| Crystal | Space group | Method | Reflectance at 589 nm [%] | Refractive index at a wavelength of 589 nm | Extinction coefficient at 589 nm | Refractive index at a wavelength of 193 nm | Extinction coefficient at 193 nm |
|---|---|---|---|---|---|---|---|
| Bi1 Ca2 O6 Sn1 | R3 | mTASK | 13.74 | 2.176 | 0.064 | 2.111 | 0.613 |